Simulation summary

GW (G0W0 from PBE) predicts that hexagonal sodium antimonide ((0001) biaxial strain, ε = -2%) has a calculated band gap Eg of 0.99 eV. Measurements on Na3Sb (hexagonal, P63/mmc) find a band gap of 1.1 eV (n-type photocathode).
HSEsol predicts that CaCu2S2 (P-3m1, trigonal) has a calculated band gap Eg of 2.42 eV.
DFT-r2SCAN predicts that CsGaO2 (Cmce, orthorhombic) has a net magnetic moment μ of 0.00 μB per atom.
DFT-PBE gives PtSnSe (Pca21) a mass per unit volume of 10.12 g/cm³, a signed distance to the hull of all other phases (positive above) of -81 meV atom⁻¹ and a cohesive energy of 4.34 eV/atom.